Computed values

Within r2SCAN+U, CaV3O5 (P21/m) is found to have a total magnetic moment per atom of 0.00 μB/atom.
Within r2SCAN+rVV10, Pb2NiO3F (P4/nmm) is found to have a total magnetic moment per atom of 0.15 μB/atom.
natrochalcite-type NaCo2Mo2O10H3 was studied in r2SCAN+U, where its total magnetic moment per atom equals 0.00 μB/atom.
Within r2SCAN meta-GGA, ScTi2Mn (F-43m) is found to have a total magnetic moment per atom of 0.05 μB/atom.
CsZnScS3 (Cmcm) was studied in r2SCAN+rVV10, where its total magnetic moment per atom equals 0.00 μB/atom.
Bi2CdCoO6 (P1) was studied in r2SCAN+U, where its total magnetic moment per atom equals 0.00 μB/atom.
Within HSE06 hybrid DFT, CaDyIr2Al (C2) is found to have a total magnetic moment per atom of 1.03 μB/atom.
CuAlTeO6 (P4_2nm) was studied in r2SCAN meta-GGA, where its total magnetic moment per atom equals 0.00 μB/atom.
Sr3MgRu2O9 (P2_1/c) was studied in r2SCAN meta-GGA, where its total magnetic moment per atom equals 0.00 μB/atom.
Within r2SCAN meta-GGA, Ti6MnAl3 (P2_1/m) is found to have a total magnetic moment per atom of 0.00 μB/atom.
ReB3O8 (Amm2) was studied in r2SCAN meta-GGA, where its total magnetic moment per atom equals 0.00 μB/atom.
Within r2SCAN meta-GGA, ScHf (P-6m2) (remark: the magnetic order is undecided) is found to have a total magnetic moment per atom of 0.11 μB/atom.
Within r2SCAN meta-GGA, Sc2CoNi (Amm2) is found to have a total magnetic moment per atom of 0.00 μB/atom.
ScHf2Mn9 (P1) was studied in r2SCAN meta-GGA, where its total magnetic moment per atom equals 0.00 μB/atom.
Ti3NbAl2C2 (P3m1) was studied in r2SCAN meta-GGA, where its total magnetic moment per atom equals 0.00 μB/atom.
FrReBr6 (C2/c) was studied in r2SCAN+rVV10, where its total magnetic moment per atom equals 0.25 μB/atom.